Simulation summary

Q: What does r²SCAN+rVV10 give for InAlN2 (P3m1)?
A: The cell volume is 51.36 Å³ and the number of formula units Z is 1.

Q: What does HISS give for Sc$_4$AgNi$_2$Zn (R-3m)?
A: The cell volume (hexagonal axes) is 421.9 Å³ and the number of formula units Z is 3.

Task: estimate the PET-OMat-S (machine-learned potential) result for NiTaO4 (I41md).
Answer: cell volume 268.8 Å³ and number of atoms in the cell 24

Q: What does PBEsol give for Cs$_2$ZnO$_2$ (I4/mmm)?
A: The cell volume is 261.2 Å³, the number of atoms in the cell is 10 and the volume per atom is 26.12 Å³.

Task: estimate the r2SCAN result for Ti$_2$TaMo$_3$ (P2/m).
Answer: cell volume (6 atoms) 96.85 Å³

Q: What does PBE give for CuI (Cmcm)?
A: The cell volume is 212.8 Å³ and the number of formula units Z is 4.

Task: estimate the LAK result for TaRuIrCo (Pmmm).
Answer: cell volume (Z = 1) 57.09 Å³

Task: estimate the WC result for SrInN (P4/nmm).
Answer: cell volume (Z = 2) 122.8 Å³

Task: estimate the rev-vdW-DF2 result for SnBiSbTe$_4$ (R3m).
Answer: cell volume (hexagonal axes, Z = 3) 682.9 Å³

Q: What does r2SCAN give for BaHfBi$_2$O$_8$ (C2/m)?
A: The cell volume is 382.8 Å³ and the number of formula units Z is 2.

Task: estimate the PBEsol result for Sr$_6$Ca$_6$SnSi$_5$ (P-6).
Answer: cell volume (18 atoms) 542.0 Å³

Task: estimate the PBEsol result for La4Ag3Cu (P4/mmm).
Answer: cell volume (Z = 1) 204.1 Å³ and volume per atom 25.51 Å³

Task: estimate the PBEsol result for ordered AlAs$_{0.8}$Sb$_{0.2}$ (I-4).
Answer: cell volume 479.8 Å³, number of atoms in the cell 20 and volume per atom 23.99 Å³

Q: What does r²SCAN+rVV10 give for ErO₅SbZr (No. 12)?
A: The cell volume is 428.8 Å³, the number of formula units Z is 4 and the volume per atom is 13.40 Å³.

Q: What does LDA give for CsMg$_3$CdP$_3$ (Pmm2)?
A: The cell volume is 188.6 Å³, the number of atoms in the cell is 8 and the volume per atom is 23.57 Å³.

Task: estimate the PBEsol result for Na2ZnSnSTe3 (Cm).
Answer: cell volume (Z = 2) 515.3 Å³